First-principles data

* CaGeO$_3$ (calcium metagermanate) (C2/c, No. 15): r2SCAN+rVV10 ρ$_{calc}$ 3.83 g/cc, atomization energy per atom 5.51 eV per atom; vs experiment: CaGeO3 (perovskite, Pnma): density = 5.17 g/cm³